First-principles data

r2SCAN gives rhombohedral Ni₃Y in R3̄m an E above hull of 0.0 meV atom⁻¹, an atomization energy per atom of 4.87 eV atom⁻¹, a total density of states (TDOS) at E_F of 0.72 per eV per atom, a γ_band of 6.80 mJ/(mol K²) and a crystal density of 7.79 g/cm^3. r2SCAN predicts that orthorhombic PdY₃ in Pnma has a constant-volume heat capacity (Cv, 50 K) of 48.8 J/(mol K), a constant-volume heat capacity (Cv, 100 K) of 80.8 J/(mol K), a constant-volume heat capacity (Cv, 200 K) of 94.4 J/(mol K), a constant-volume heat capacity (Cv, 298 K) of 97.2 J/(mol K), a constant-volume heat capacity (Cv, 600 K) of 99.2 J/(mol K) and a constant-volume heat capacity (Cv, 1000 K) of 99.6 J/(mol K). r2SCAN predicts that hexagonal InCu₂Mg in P6₃/mmc has an E above hull of 21 meV atom⁻¹, an atomization energy per atom of 3.08 eV atom⁻¹, a total density of states (TDOS) at E_F of 0.27 per eV per atom, a γ_band of 2.52 mJ/(mol K²) and a crystal density of 6.71 g/cm^3. r2SCAN predicts that orthorhombic VTlO₃ in Pbcm has a phonon contribution to the entropy (T = 50 K) of 36.0 J/(mol K), a phonon contribution to the entropy (T = 100 K) of 70.5 J/(mol K), a phonon contribution to the entropy (T = 200 K) of 121.0 J/(mol K), a phonon contribution to the entropy (T = 298 K) of 157.5 J/(mol K), a phonon contribution to the entropy (T = 600 K) of 232.0 J/(mol K) and a phonon contribution to the entropy (T = 1000 K) of 292.0 J/(mol K).